First-principles data

Zr4AuC2 (space group Cmcm) by r2SCAN → energy above the hull (EAH) 38 meV per atom, cohesive energy (E_coh) 6.71 eV per atom, electronic DOS g(EF) 0.55 per eV per atom, unrenormalized Sommerfeld coefficient γ0 9.03 mJ/(mol K²), mass per unit volume 8.28 g cm⁻³, DFT+SOC formation energy -0.814 eV per atom
orthorhombic CuRh3O6 (space group Cmmm) by r2SCAN → energy above the hull (EAH) 69 meV per atom, cohesive energy (E_coh) 4.55 eV per atom, electronic DOS g(EF) 0.43 per eV per atom, unrenormalized Sommerfeld coefficient γ0 10.2 mJ/(mol K²), mass per unit volume 7.16 g cm⁻³
triclinic CrNi4Pt7 (space group P-1) by r2SCAN → energy above the hull (EAH) 67 meV per atom, cohesive energy (E_coh) 5.29 eV per atom, electronic DOS g(EF) 0.95 per eV per atom, unrenormalized Sommerfeld coefficient γ0 27.0 mJ/(mol K²), mass per unit volume 16.53 g cm⁻³, DFT+SOC formation energy -0.124 eV per atom
rhombohedral Zr3MnFe8 (space group R3m) by r2SCAN → energy above the hull (EAH) 0.0 meV per atom, cohesive energy (E_coh) 4.98 eV per atom, electronic DOS g(EF) 0.40 per eV per atom, unrenormalized Sommerfeld coefficient γ0 11.4 mJ/(mol K²), mass per unit volume 7.48 g cm⁻³
tetragonal Zr3Au2Al (space group P4/mmm) by r2SCAN → energy above the hull (EAH) 61 meV per atom, cohesive energy (E_coh) 5.11 eV per atom, electronic DOS g(EF) 0.76 per eV per atom, unrenormalized Sommerfeld coefficient γ0 10.68 mJ/(mol K²), mass per unit volume 9.94 g cm⁻³, DFT+SOC formation energy -0.551 eV per atom
orthorhombic Sc3Mn2Si3 (space group Cmcm) by r2SCAN → energy above the hull (EAH) 2 meV per atom, cohesive energy (E_coh) 4.79 eV per atom, electronic DOS g(EF) 0.61 per eV per atom, unrenormalized Sommerfeld coefficient γ0 11.44 mJ/(mol K²), mass per unit volume 4.04 g cm⁻³
orthorhombic K2AgCl3F (space group Immm) by r2SCAN+rVV10 → energy above the hull (EAH) 39 meV per atom, cohesive energy (E_coh) 3.16 eV per atom, electronic DOS g(EF) 0.34 per eV per atom, unrenormalized Sommerfeld coefficient γ0 5.60 mJ/(mol K²), mass per unit volume 3.05 g cm⁻³
orthorhombic Eu3In2O7 (space group Cmc2_1) by r2SCAN → energy above the hull (EAH) 0.0 meV per atom, cohesive energy (E_coh) 5.24 eV per atom, electronic DOS g(EF) 1.00 per eV per atom, unrenormalized Sommerfeld coefficient γ0 28.2 mJ/(mol K²), mass per unit volume 7.74 g cm⁻³
tetragonal TaFePt2 (space group P4/mmm) by r2SCAN → energy above the hull (EAH) 97 meV per atom, cohesive energy (E_coh) 6.51 eV per atom, electronic DOS g(EF) 0.61 per eV per atom, unrenormalized Sommerfeld coefficient γ0 5.76 mJ/(mol K²), mass per unit volume 17.56 g cm⁻³, DFT+SOC formation energy -0.513 eV per atom
monoclinic Ca2Co2As2N (space group C2/m) by r2SCAN → energy above the hull (EAH) 9 meV per atom, cohesive energy (E_coh) 4.22 eV per atom, electronic DOS g(EF) 0.38 per eV per atom, unrenormalized Sommerfeld coefficient γ0 6.23 mJ/(mol K²), mass per unit volume 5.09 g cm⁻³
monoclinic MnSb3(PO4)4 (space group Pm) by r2SCAN+U → energy above the hull (EAH) 86 meV per atom, electronic DOS g(EF) 0.15 per eV per atom, unrenormalized Sommerfeld coefficient γ0 8.4 mJ/(mol K²), mass per unit volume 4.16 g cm⁻³, DFT+SOC formation energy -2.097 eV per atom
CrMn4Co3 (space group P4/mmm) by r2SCAN → energy above the hull (EAH) 46 meV per atom, cohesive energy (E_coh) 3.96 eV per atom, electronic DOS g(EF) 0.56 per eV per atom, unrenormalized Sommerfeld coefficient γ0 10.56 mJ/(mol K²), mass per unit volume 7.74 g cm⁻³
orthorhombic YCo2Ga5 (space group Immm) by r2SCAN → energy above the hull (EAH) 70 meV per atom, cohesive energy (E_coh) 3.82 eV per atom, electronic DOS g(EF) 0.48 per eV per atom, unrenormalized Sommerfeld coefficient γ0 9.04 mJ/(mol K²), mass per unit volume 7.22 g cm⁻³
hexagonal Pd2CuZn3Ga3 (space group P-62m) by r2SCAN → energy above the hull (EAH) 91 meV per atom, cohesive energy (E_coh) 3.04 eV per atom, electronic DOS g(EF) 0.23 per eV per atom, unrenormalized Sommerfeld coefficient γ0 4.77 mJ/(mol K²), mass per unit volume 8.72 g cm⁻³
orthorhombic Ca2Cu3P4 (space group Ibam) by r2SCAN → energy above the hull (EAH) 0.0 meV per atom, cohesive energy (E_coh) 4.00 eV per atom, electronic DOS g(EF) 0.19 per eV per atom, unrenormalized Sommerfeld coefficient γ0 4.14 mJ/(mol K²), mass per unit volume 4.36 g cm⁻³
La2ZnGa (space group Fm-3m) by r2SCAN → energy above the hull (EAH) 25 meV per atom, cohesive energy (E_coh) 3.53 eV per atom, electronic DOS g(EF) 0.97 per eV per atom, unrenormalized Sommerfeld coefficient γ0 9.12 mJ/(mol K²), mass per unit volume 6.42 g cm⁻³
Y8PtP3Se4 (space group R-3m) by r2SCAN → energy above the hull (EAH) 40 meV per atom, cohesive energy (E_coh) 5.61 eV per atom, electronic DOS g(EF) 0.58 per eV per atom, unrenormalized Sommerfeld coefficient γ0 21.9 mJ/(mol K²), mass per unit volume 5.75 g cm⁻³, DFT+SOC formation energy -1.924 eV per atom
hexagonal W2Co3P (space group P6_3/mmc) by r2SCAN → energy above the hull (EAH) 68 meV per atom, cohesive energy (E_coh) 5.74 eV per atom, electronic DOS g(EF) 0.79 per eV per atom, unrenormalized Sommerfeld coefficient γ0 11.16 mJ/(mol K²), mass per unit volume 13.74 g cm⁻³, DFT+SOC formation energy -0.148 eV per atom
orthorhombic ZrAgB (space group Cmcm) by r2SCAN → energy above the hull (EAH) 26 meV per atom, cohesive energy (E_coh) 5.46 eV per atom, electronic DOS g(EF) 0.30 per eV per atom, unrenormalized Sommerfeld coefficient γ0 2.10 mJ/(mol K²), mass per unit volume 8.04 g cm⁻³
monoclinic NbNi3P2 (space group Pm) by r2SCAN → energy above the hull (EAH) 39 meV per atom, cohesive energy (E_coh) 5.21 eV per atom, electronic DOS g(EF) 0.34 per eV per atom, unrenormalized Sommerfeld coefficient γ0 4.80 mJ/(mol K²), mass per unit volume 7.60 g cm⁻³
MgZr4C3 (space group R-3m) by r2SCAN → energy above the hull (EAH) 16 meV per atom, cohesive energy (E_coh) 6.71 eV per atom, electronic DOS g(EF) 0.30 per eV per atom, unrenormalized Sommerfeld coefficient γ0 5.60 mJ/(mol K²), mass per unit volume 5.50 g cm⁻³
tetragonal Nb2Ru5GeB2 (space group P4/mbm) by r2SCAN → energy above the hull (EAH) 0.0 meV per atom, cohesive energy (E_coh) 6.62 eV per atom, electronic DOS g(EF) 0.31 per eV per atom, unrenormalized Sommerfeld coefficient γ0 7.3 mJ/(mol K²), mass per unit volume 10.24 g cm⁻³
tetragonal MgCrSn4 (space group I4/mcm) by r2SCAN → energy above the hull (EAH) 108 meV per atom, cohesive energy (E_coh) 3.00 eV per atom, electronic DOS g(EF) 0.51 per eV per atom, unrenormalized Sommerfeld coefficient γ0 7.20 mJ/(mol K²), mass per unit volume 6.56 g cm⁻³, DFT+SOC formation energy 0.045 eV per atom
rhombohedral Sc3MoRu4 (space group R-3m) by r2SCAN → energy above the hull (EAH) 0.0 meV per atom, cohesive energy (E_coh) 5.87 eV per atom, electronic DOS g(EF) 0.33 per eV per atom, unrenormalized Sommerfeld coefficient γ0 6.16 mJ/(mol K²), mass per unit volume 8.32 g cm⁻³
tetragonal SrNi4Sn2 (space group I4/mcm) by r2SCAN → energy above the hull (EAH) 17 meV per atom, cohesive energy (E_coh) 4.13 eV per atom, electronic DOS g(EF) 0.66 per eV per atom, unrenormalized Sommerfeld coefficient γ0 10.92 mJ/(mol K²), mass per unit volume 7.84 g cm⁻³, DFT+SOC formation energy -0.287 eV per atom
monoclinic Ba3Pt3In (space group C2/m) by r2SCAN → energy above the hull (EAH) 42 meV per atom, cohesive energy (E_coh) 4.47 eV per atom, electronic DOS g(EF) 0.46 per eV per atom, unrenormalized Sommerfeld coefficient γ0 7.49 mJ/(mol K²), mass per unit volume 9.12 g cm⁻³, DFT+SOC formation energy -0.776 eV per atom
tetragonal ordered Au3In0.75Ga0.25 (space group P4/mmm) by r2SCAN → energy above the hull (EAH) 46 meV per atom, cohesive energy (E_coh) 3.28 eV per atom, electronic DOS g(EF) 0.32 per eV per atom, unrenormalized Sommerfeld coefficient γ0 3.04 mJ/(mol K²), mass per unit volume 15.94 g cm⁻³, DFT+SOC formation energy -0.090 eV per atom
tetragonal La2MnPd3Sb4 (space group P-4m2) by r2SCAN → energy above the hull (EAH) 48 meV per atom, cohesive energy (E_coh) 4.24 eV per atom, electronic DOS g(EF) 0.29 per eV per atom, unrenormalized Sommerfeld coefficient γ0 6.9 mJ/(mol K²), mass per unit volume 8.15 g cm⁻³, DFT+SOC formation energy -0.875 eV per atom
La3Cu3Al8 (space group Immm) by r2SCAN → energy above the hull (EAH) 114 meV per atom, cohesive energy (E_coh) 4.12 eV per atom, electronic DOS g(EF) 0.44 per eV per atom, unrenormalized Sommerfeld coefficient γ0 14.6 mJ/(mol K²), mass per unit volume 4.90 g cm⁻³
monoclinic MgIrGa4 (space group C2/m) by r2SCAN → energy above the hull (EAH) 89 meV per atom, cohesive energy (E_coh) 3.64 eV per atom, electronic DOS g(EF) 0.24 per eV per atom, unrenormalized Sommerfeld coefficient γ0 3.42 mJ/(mol K²), mass per unit volume 8.08 g cm⁻³, DFT+SOC formation energy -0.275 eV per atom
cubic ZrMnCu4 (space group F-43m) by r2SCAN → energy above the hull (EAH) 32 meV per atom, cohesive energy (E_coh) 4.21 eV per atom, electronic DOS g(EF) 0.68 per eV per atom, unrenormalized Sommerfeld coefficient γ0 9.60 mJ/(mol K²), mass per unit volume 8.01 g cm⁻³
La6Co2N (space group C2/m) by r2SCAN+rVV10 → energy above the hull (EAH) 95 meV per atom, cohesive energy (E_coh) 4.76 eV per atom, electronic DOS g(EF) 0.72 per eV per atom, unrenormalized Sommerfeld coefficient γ0 15.30 mJ/(mol K²), mass per unit volume 6.18 g cm⁻³